Computed values

Compound  Symmetry  Method  Remark  Result
C₅HfTi₄  #139  r²SCAN  -  unit-cell volume 213.3 Å³; number of formula units Z 2; volume per atom 10.67 Å³
La2AuIn  P4/mmm  r²SCAN  -  volume of the unit cell (4 atoms) 115.4 Å³; volume per atom 28.84 Å³
Ti2SiGe3  C2  MACE-MPA-0 (machine-learned potential)  -  unit cell volume 186.5 Å³; number of formula units Z 2
Pd₃Zn₂  #69  PBE  doubtful: it relaxed to a cell whose proportions differ from the given one's by over 8%  cell volume (20 atoms) 291.4 Å³; volume per atom 14.57 Å³